Simulation summary

According to DD-RSH-CAM, a Zr self-interstitial (Zr_i) in RbZr2(PO4)3 in #167 (remark: further charges may be stable) has a transition level above valence band (+4/+3) of 4.07 eV, a transition level below conduction band (+4/+3) of 4.88 eV, a transition level above valence band (+3/+2) of 5.67 eV, a transition level below conduction band (+3/+2) of 3.29 eV, a transition level above valence band (+2/+1) of 6.47 eV and a transition level below conduction band (+2/+1) of 2.48 eV. According to DFT-r2SCAN, Sr4AlSi3 in #25 has a mean Bader basin volume (Sr) of 22.0 Å³, a mean Bader basin volume (Al) of 31.8 Å³ and a mean Bader basin volume (Si) of 37.7 Å³. At the DFT-r2SCAN level, MgInAl2 in P4mm shows a unscreened plasma energy of free electrons of 9.91 eV, a least unscreened plasma energy over polarisations of 8.58 eV, a lowest plasmon of 13.03 eV, a plasmonic quality −ε1/ε2 at 633 nm of 2.1, a sunlight absorbed by an opaque piece of 11 % and a daylight through a 10 nm film of 10 %. According to r2SCAN+rVV10, P63/mmc Ti2AlN(0001) on Pnma K2SO4(100) (remark: this method failed a lab check: work of separation) has a work of separation of 0.528 J/m². At the DFT-r2SCAN level, Ni4Ta2O9 in #165 shows a formation energy of -2.06 eV per atom. At the r2SCAN shifted to the HSE06 gap level, cubic CaTa2O6 shows a refractive index at long wavelengths of 2.10, an electronic permittivity of 4.43, a refractive index at 589 nm of 2.17, a Abbe number of 24, an onset of direct absorption at 1 per μm of 4.17 eV and a calculated onset above band gap of 0.18 eV. According to BEEF-vdW, In4AlSb5 in #44 has a formation energy of -0.11 eV per atom. At the DFT-r2SCAN level, Fe7Pt6 in #166 shows a bulk modulus of 211 GPa. According to DFT-r2SCAN, Zr5PdZn4 in P4/mmm has an elastic constant (C11) of 147 GPa, an elastic constant (C12) of 104 GPa, an elastic constant (C13) of 104 GPa, an elastic constant (C33) of 149 GPa, an elastic constant (C44) of 60.4 GPa and an elastic constant (C66) of 65.7 GPa. According to DFT-r2SCAN, langbeinite-type Rb2Ca2(SO4)3 has a distance to the next valence band of 0.00 eV. At the r2SCAN+rVV10 level, InSCl in P21/c shows a calculated band gap of 2.84 eV. According to r2SCAN+SOC, Mg2ScSn in #123 (+2.4% biaxial strain parallel to (001)) has a density of states within about 0.2 eV of the Fermi level of 0.368 states/eV per atom, a mean Fermi velocity of 6.507 10⁵ m/s, an energy relative to the unstrained cell of 10.71 meV/atom and a mean in-plane stress, positive in tension of 3.170 GPa.